First-principles data

With r²SCAN+rVV10, we obtain for Ca$_2$AgSb in No. 225 a volume of the unit cell of 417.9 Å³ and a number of atoms in the cell of 16. Calculations on Ba16HfSn7S32 in P1 with r²SCAN+rVV10 yield a unit cell volume of 1609 Å³ and a number of formula units Z of 1. Calculations on tetragonal CsAuCl3 perovskite in I4/mmm with BEEF-vdW yield a unit cell volume (20 atoms) of 684.0 Å³. Calculations on ThPd$_5$Ag$_2$ in No. 139 with r²SCAN+rVV10 yield a unit cell volume (Z = 2) of 271.2 Å³.